When Pb2SnSiSb4 [I-4, No. 82] is calculated with TM, the formation energy from the elements is 0.12 eV atom⁻¹.
When the Sc-Ni-Ga compound Sc3Ni2Ga [P4/mmm, No. 123] is calculated with MACE-MPA-0 (machine-learned potential), the formation energy from the elements is -0.54 eV atom⁻¹.
When LaScPt [P4/nmm] is calculated with r²SCAN+rVV10, the formation energy from the elements is -0.96 eV atom⁻¹.
When UN [Fm-3m] is calculated with LAK, the formation energy from the elements is -1.53 eV atom⁻¹. In experiments on UN (Fm-3m), the formation enthalpy is -294.6 kJ/mol (298 K).
We ran DFT (r2SCAN) on Li4HoTm3S8 (lithium holmium thulium sulfide) [R-3m, No. 166] and found that its formation energy from the elements is -2.14 eV atom⁻¹.
We ran r²SCAN+U on Cu2MnPaO6 (copper manganese protactinium oxide) [P1, No. 1] and found that its formation energy from the elements is -2.10 eV atom⁻¹.
We ran hybrid DFT (HSE06) on CsLiAu2F8 [Imm2] and found that its formation energy from the elements is -1.74 eV atom⁻¹.
We ran MACE-MPA-0 (machine-learned potential) on the Zn-Cu compound ZnCu3 [Fm-3m, No. 225] and found that its formation energy from the elements is -0.05 eV atom⁻¹. In experiments on ZnCu3 (phase not stated), the formation enthalpy is -30.1 kJ/mol (298 K).